BeCdSnO4 (space group I-4) was studied in SevenNet-0+D3(BJ) (machine-learned potential), where its shear modulus (VRH average) equals 31.46 GPa, its Young's modulus E in the Hill approximation equals 83.37 GPa, its elastic stiffness constant C11 equals 152.7 GPa, its elastic stiffness constant C12 equals 80.22 GPa, its elastic stiffness constant C13 equals 61.37 GPa and its elastic stiffness constant C33 equals 74.03 GPa.

In the lab, SnZnCu2Se4 (tetragonal, I-4) at ambient pressure shows a band gap of 1.0 eV. Within HSE06, kesterite-type SnZnCu2Se4 (under an applied pressure of 1.5 GPa) is found to have a calculated minimum direct energy gap of 0.845 eV.

Si_V in LaV2O9I (space group No. 57) (direct coordinates 0.47 0.25 0, Wyckoff symbol 4c) was studied in r2SCAN with HSE06 band edges (remark: further charges may be stable), where its PL band width W(300 K) for electron capture by the 0 state equals 0.61 eV.

VRa2Si2O8 (space group No. 100) was studied in r2SCAN+U, where its average Bader volume of Ra equals 27.8 Å³, its average Bader volume of V equals 8.1 Å³, its average Bader volume of Si equals 2.9 Å³ and its average Bader volume of O equals 16.0 Å³.

Hf_Ti⁰ (site 2 of 3) in Ti5HfN6 (space group No. 123) (supercell size: 48 atoms, reference: pure elements) was studied in HSE06 (remark: doubtful: it includes the strain energy of another functional's geometry), where its formation energy E_f equals 0.3 eV.

Within r2SCAN, BaAlF6 (space group Fm-3m) is found to have a calculated density of 2.730 g/cc, a mean distance to the closest neighbouring atom of 1.894 Å, an a-axis lattice constant of 8.782 Å and an average Ba-site bond length (6 nearest neighbors) of 2.597 Å.

SrIn2O4 (space group Ama2) (-0.75% biaxial strain in the (001) plane) was studied in r2SCAN, where its maximum distance from In to its first-shell neighbors equals 2.076 Å and its out-of-plane strain ε⊥ for the (001) orientation equals 0.392 %.

Within r2SCAN, Cs2Al2O9P2 (space group No. 2) (T/K = 300) is found to have a lattice thermal conductivity along [001] of 0.75 W/m·K.

In experiments on VSi2 (P6222), the band gap is 0 eV (a metal, no gap). Within PBEsol+DMFT, hexagonal VSi2 is found to have a calculated band-gap energy of 0.0 eV.

Pd4Sr2Ge3Si (space group No. 115) was studied in r2SCAN, where its stiffness matrix element C11 equals 149 GPa, its stiffness matrix element C12 equals 49.5 GPa, its stiffness matrix element C13 equals 77.3 GPa, its stiffness matrix element C33 equals 130 GPa, its stiffness matrix element C44 equals 45.8 GPa and its stiffness matrix element C66 equals 21.2 GPa.

InZr (space group No. 123) was studied in r2SCAN, where its Zr 4d partial density of states at the Fermi level per eV per Zr atom equals 0.90, its In 5s partial density of states at the Fermi level per eV per In atom equals 0.024 and its In 5p partial density of states at the Fermi level per eV per In atom equals 0.18.

Within PBEsol, Sn3TiS6Se2 (space group No. 166) is found to have a strong-absorption edge at α = 10 × 10⁴ cm⁻¹ of 1.061 eV, a R at 589 nm of 32.91 %, an index of refraction at 589 nm of 3.243, an extinction coefficient at 589 nm of 1.153, an index of refraction at 193 nm of 1.718 and an extinction coefficient at 193 nm of 2.277.

Within r2SCAN+rVV10, C12H8CdN10S2 (space group No. 41) is found to have an enthalpy of formation of 0.1 eV atom⁻¹.

Experimentally, SnSe (α, Pnma) has a shear modulus of 16 GPa, a Young's modulus of 39 GPa and a Poisson's ratio of 0.22. beta-SnSe was studied in LDA, where its shear modulus (VRH average) equals 20.58 GPa, its Young's modulus E in the Hill approximation equals 54.03 GPa and its Poisson's ratio (Voigt–Reuss–Hill average) equals 0.312.

Os2S5 (space group No. 12) was studied in r2SCAN, where its enthalpy of formation equals 0.0 eV atom⁻¹.

Within r2SCAN+rVV10 shifted to the HSE06 gap, NbK2I4Br2 (space group No. 12) is found to have a RI (long-wavelength limit) of 2.17, an ε∞ of 4.69, an index of refraction at 589 nm of 2.41, a birefringence Δn at long wavelengths of 0.082, a birefringence at 589 nm of 0.266 and an absorption threshold for vertical transitions at α = 1 μm⁻¹ of 1.54 eV.